First-principles data

| Compound | Symmetry | Functional | Isochoric heat capacity C_V at T = 50 K [J/(mol K)] | Isochoric heat capacity C_V at T = 100 K [J/(mol K)] | Isochoric heat capacity C_V at T = 200 K [J/(mol K)] | Isochoric heat capacity C_V at T = 298 K [J/(mol K)] | Isochoric heat capacity C_V at T = 600 K [J/(mol K)] | Isochoric heat capacity C_V at T = 1000 K [J/(mol K)] | experimental value |
|---|---|---|---|---|---|---|---|---|---|
| Sr5Bi2Te2S6 | #164 | r2SCAN+rVV10 | 136 | 264 | 339 | 357 | 370 | 372 | - |
| rhombohedral boron carbide (B4C) | - | r2SCAN | 0.5 | 4.5 | 26.0 | 51.0 | 95.0 | 112.5 | heat capacity = 53.1 J/(mol K) (298 K) |
| MgV4O10 | #2 | r2SCAN+U | 26 | 94 | 206 | 267 | 338 | 360 | - |
| CaPtIrO6 | #163 | r2SCAN | 25.2 | 65.7 | 128.7 | 166.5 | 207.0 | 217.8 | - |